Calculated properties

DFT (r2SCAN) predicts that LaSc2InN4 (space group Pmmm) has a cell volume of 109.1 Å³, a number of atoms in the cell of 8 and a volume per atom of 13.64 Å³.

DFT-PBEsol gives Mg2Pd2Sn (space group Immm) a volume of the conventional unit cell of 184.8 Å³, a number of atoms in the cell of 10 and a volume per atom of 18.48 Å³.

MS-PBEl predicts that Na5CoSeO2 (space group P4/mmm) has a cell volume (Z = 1) of 178.0 Å³ and a volume per atom of 19.78 Å³.

r2SCAN+rVV10 predicts that Ag3Si5As6 (space group I-43m) has a unit cell volume (56 atoms) of 1149 Å³.

r2SCAN+rVV10 gives KNa3Tl2I6 (space group C2/m) a unit-cell volume of 897.8 Å³ and a number of formula units Z of 2.

DFT (r2SCAN) gives CaLaY2 (space group R-3m) a volume of the unit cell (hexagonal axes) of 435.0 Å³, a number of formula units Z of 3 and a volume per atom of 36.25 Å³.

HISS gives CaSe2 (space group Cmcm) a cell volume of 324.5 Å³, a number of formula units Z of 4 and a volume per atom of 27.04 Å³.

r2SCAN+rVV10 gives Rb2ZrS3 (space group Cmcm) a unit cell volume of 730.6 Å³ and a number of atoms in the cell of 24.

SOGGA predicts that Nb3Ta2W3 (space group Immm) has a unit cell volume (Z = 2) of 266.6 Å³.

DFT (r2SCAN) predicts that LaTcSi (space group P4/nmm) has a cell volume (Z = 2) of 131.7 Å³ and a volume per atom of 21.95 Å³.

DFT (r2SCAN) gives LiTiO2 (space group I41/amd) a unit cell volume of 137.9 Å³ and a number of atoms in the cell of 16.

DFT (r2SCAN) gives HfTa2Ti3N6 (space group P-6m2) a conventional cell volume of 122.6 Å³ and a number of atoms in the cell of 12.

DFT-PBEsol gives MoCuRu3Ni3 (space group Pmm2) a cell volume V of 99.27 Å³ and a number of atoms in the cell of 8.

r2SCAN+rVV10 predicts that MgIn2Po4 (space group I-42m) has a volume of the conventional unit cell of 527.2 Å³ and a number of formula units Z of 2.

DFT (r2SCAN) gives rhombohedral potassium niobate a unit-cell volume (hexagonal axes) of 195.2 Å³ and a number of formula units Z of 3.

r2SCAN+rVV10 gives Nb3Se2Te4 (space group P3m1) a unit-cell volume of 236.5 Å³, a number of atoms in the cell of 9 and a volume per atom of 26.28 Å³.

r2SCAN+rVV10 gives CoScSe (space group Pnma) a cell volume V (Z = 4) of 174.2 Å³.

DFT (r2SCAN) predicts that CrRu4Al3 (space group I4/mmm) has a cell volume V (16 atoms) of 209.4 Å³.

revPBE+D3 gives sperrylite (platinum diarsenide) a unit-cell volume (12 atoms) of 211.3 Å³.

MACE-MPA-0 (machine-learned potential) gives La2PtSnO6 (space group R-3) a volume of the unit cell (hexagonal axes, Z = 3) of 426.6 Å³ and a volume per atom of 14.22 Å³.

Stillinger-Weber (force field) gives hexagonal zinc telluride (space group P63mc) a cell volume V (4 atoms) of 113.5 Å³.

PET-OMat-S (machine-learned potential) gives YCuNiGe2 (space group I-4m2) a unit cell volume (10 atoms) of 165.2 Å³.

r2SCAN+rVV10 gives Fr2PdAs2 (space group Cmcm) a unit cell volume (20 atoms) of 693.2 Å³.

DFT-PBEsol predicts that Ge3SiO8 (space group Pmmm) has a cell volume of 108.4 Å³, a number of formula units Z of 1 and a volume per atom of 9.030 Å³.

DFT-PBEsol gives Ti2SiGe (space group Pmmm) a volume of the conventional unit cell of 59.41 Å³ and a number of atoms in the cell of 4.

PET-OMat-S (machine-learned potential) predicts that CoV3Ge2 (space group P3m1) has a volume of the unit cell of 158.8 Å³ and a number of formula units Z of 2.

AM05 predicts that Y2NiZnSi2 (space group Pmm2) has a unit cell volume of 110.0 Å³, a number of formula units Z of 1 and a volume per atom of 18.34 Å³.

DFT-PBE gives BaCaPI (space group Pmm2) a unit cell volume of 179.7 Å³ and a number of atoms in the cell of 4.

DFT (r2SCAN) gives In4ScAlAs4N2 (space group P3m1) a unit cell volume of 272.4 Å³, a number of formula units Z of 1 and a volume per atom of 22.70 Å³.

DFT (r2SCAN) predicts that Pu(HF2)F2 (space group Cmcm) has a unit cell volume (Z = 4) of 334.3 Å³ and a volume per atom of 13.93 Å³.

DFT (r2SCAN) gives CaHfIr2 (space group Fm-3m) a conventional cell volume of 285.0 Å³ and a number of atoms in the cell of 16.

DFT (r2SCAN) gives Ti5PtB8 (space group P-6m2) a unit-cell volume (Z = 1) of 134.4 Å³.